Simulation summary

Task: estimate the r2SCAN meta-GGA result for HfPdPt2 (P4/mmm).
Answer: states at the Fermi level per eV per atom of its element (Hf 5d) 0.076, states at the Fermi level per eV per atom of its element (Pd 4d) 0.036 and states at the Fermi level per eV per atom of its element (Pt 5d) 0.023

Q: What does r2SCAN meta-GGA give for LaRh4B (P6/mmm)?
A: The states at the Fermi level per eV per atom of its element (La 5d) is 0.48, the states at the Fermi level per eV per atom of its element (La 4f) is 0.076, the states at the Fermi level per eV per atom of its element (Rh 4d) is 1.11 and the states at the Fermi level per eV per atom of its element (B 2p) is 0.33.

Task: estimate the r2SCAN meta-GGA result for Sr2Rh2Sn (Fdd2).
Answer: states at the Fermi level per eV per atom of its element (Sr 4d) 0.33, states at the Fermi level per eV per atom of its element (Rh 4d) 0.62, states at the Fermi level per eV per atom of its element (Sn 5s) 0.037 and states at the Fermi level per eV per atom of its element (Sn 5p) 0.82

Q: What does r2SCAN meta-GGA give for Gd3Cu4Ge4 (Immm)?
A: The states at the Fermi level per eV per atom of its element (Gd 5d) is 0.32, the states at the Fermi level per eV per atom of its element (Gd 4f) is 0.021, the states at the Fermi level per eV per atom of its element (Cu 3d) is 0.087, the states at the Fermi level per eV per atom of its element (Ge 4s) is 0.013 and the states at the Fermi level per eV per atom of its element (Ge 4p) is 0.18.